r²SCAN shifted to the HSE06 gap predicts that KH4C2PO6 in P21 has an index of refraction at 15° to the a-axis for a wavelength of 589 nm of 1.51, an index of refraction for b-polarized light (589 nm) of 1.55 and a refractive index at 589 nm at 26° to the c axis of 1.56.

r²SCAN gives Rb2Cr4O13 in P21/c a DOS effective mass m<sub>d</sub>* of the conduction band of 12 m_0, an effective conduction band density of states (300 K) of 1e+21 per cm³, a gap to the next-higher conduction band of 0.00 eV, a DOS effective mass m*<sub>DOS</sub> (holes) of 14 m_0, a valence-band effective DOS at room temperature of 1.3e+21 per cm³ and an energy separation between the two highest valence bands of 0.00 eV.